r²SCAN+U run on FeB2O4 (space group P-1), for T = 600 K finished: median free path ℓ of the phonons that carry heat = 6.6 nm, median heat-carrier speed = 4.1 km/s, median relaxation time τ of the heat carriers = 1.7 ps
DFT (LDA) run on ScIn2N3(010) slab (space group Immm), 11.6 Å thick film finished: conduction band minimum below the vacuum level = 3.81 eV
DFT-HSE06 run on RbCr(SO4)2 (space group P-3) finished: magnitude of the largest Cr magnetic moment within atomic spheres = 2.47 μB
r²SCAN+rVV10 run on LiBN (space group Immm) finished: B0 = 107 GPa
r²SCAN with HSE06 band edges run on CuMg2AlSe4 (space group I-42m), vanadium-for-Mg substitution (remark: further charges may be stable) finished: charge-state transition level (+/0) referenced to the VBM = 1.41 eV, charge-state transition level (+/0) under the CBM = 1.30 eV
DFT-r2SCAN run on MgZrN2 (space group I4_1/amd) finished: mean atomic volume = 11.4 Å³/atom
DFT-r2SCAN run on GdPuMn2As2O2 (space group P4mm) finished: Gd spin moment magnitude (with SOC) = 6.81 μB, Pu spin moment magnitude (with SOC) = 4.15 μB, Mn spin moment magnitude (with SOC) = 3.80 μB, total spin moment M_spin with spin–orbit coupling (SOC) = 2.14 μB per formula unit
DFT-r2SCAN run on Ni2AlP (space group P2_1/c) finished: B0 = 163 GPa
DFT-r2SCAN run on NiGeS (space group Pca2_1) finished: average ion-clamped dielectric constant = 25.41
DFT-PBEsol run on Ti2CoPd5 (space group Cmcm) finished: maximum atomic magnetic moment μ_max = 0.95 μB, saturation magnetic polarisation Js = 0.07 T, absolute value of the spin polarization at EF = 80 %, energy change from FM to the most stable non-FM ordering = 30 meV per magnetic atom
r²SCAN+rVV10 run on AuNb2Te4 (space group P3m1) finished: Fermi-level DOS including spin-orbit effects = 0.52 per eV per atom
DFT-r2SCAN run on Ba6RhP (space group R-3) finished: E_coh per atom = 3.06 eV atom⁻¹, ρ_calc = 3.95 g/cm³
DFT-HSE06 run on Ba3SrNb2O9 (space group P-3m1), +2.4% axial strain along [11-20] at fixed cross-section finished: computed bandgap energy = 4.37 eV
DFT-r2SCAN run on La4Ag3Sn (space group I4/mmm) finished: La magnetic moment = 0.10 μB
DFT-PBEsol run on CdZnTe2 (space group I-42d) (remark: doubtful) finished: mean clamped-ion dielectric constant = 9.089, mean long-wavelength refractive index = 3.015
DFT-r2SCAN run on Ti3MoAl2 (space group P-3m1) finished: modulus of rigidity = 76 GPa, E-modulus = 193 GPa